Simulation summary

Q: What does r2SCAN on a learned potential's paths give for Au diffusing interstitially in SnAuCa (#216) (path: the easiest)?
A: The E_mig is 1.22 eV.

Task: estimate the RPA+ on r2SCAN's orbitals result for H diffusing interstitially in monoclinic HfO2 (q=+1) (remark: this method missed its lab check).
Answer: Em in the (1 0 0) plane 0.57 eV